Calculated properties

Task: estimate the r2SCAN+rVV10 result for HfTiSe3 [R-3].
Answer: cell volume V (hexagonal axes, 30 atoms) 645.3 Å³

Task: estimate the DFT-LDA result for SnGeSb4Te4S4 [Cm].
Answer: cell volume V 752.3 Å³ and number of formula units Z 2

Task: estimate the r2SCAN+U result for monoclinic K2NaCo2F7 [C2, #5].
Answer: cell volume 343.9 Å³ and number of atoms in the cell 24

Q: What does r²SCAN give for orthorhombic W2NiRu [Pmmn, #59]?
A: The conventional cell volume (Z = 2) is 111.0 Å³.

Task: estimate the r2SCAN+rVV10 result for monoclinic C13H10N2O4 [Pc, #7].
Answer: unit cell volume 540.0 Å³, number of atoms in the cell 58 and volume per atom 9.310 Å³

Q: What does GGA-PBEsol give for monoclinic WPd2Ni2 [C2/m, #12]?
A: The volume of the unit cell is 130.1 Å³ and the number of formula units Z is 2.

Q: What does r²SCAN give for Y2Pt9Ga [P4/mmm]?
A: The cell volume V is 197.4 Å³, the number of atoms in the cell is 12 and the volume per atom is 16.45 Å³.

Q: What does PET-OMat-S (machine-learned potential) give for rhombohedral Mn3Fe3Co [R3m, #160] (remark: not the ground state)?
A: The unit cell volume (hexagonal axes, 21 atoms) is 221.1 Å³.

Task: estimate the r²SCAN result for tetragonal Lu4YNiCu2 [P4/mmm, #123].
Answer: unit cell volume (8 atoms) 173.4 Å³

Task: estimate the r²SCAN result for trigonal TiNbNi2Cd2 [P-3m1, #164].
Answer: cell volume V (6 atoms) 92.52 Å³ and volume per atom 15.42 Å³

Q: What does PET-MAD-S 1.6 (machine-learned potential) give for smithsonite (ZnCO3) [R-3c]?
A: The unit cell volume (hexagonal axes, Z = 6) is 280.1 Å³.

Task: estimate the GGA-PBEsol result for tetragonal La2MoO6 [I-42m, #121].
Answer: volume of the unit cell 291.6 Å³, number of formula units Z 2 and volume per atom 16.20 Å³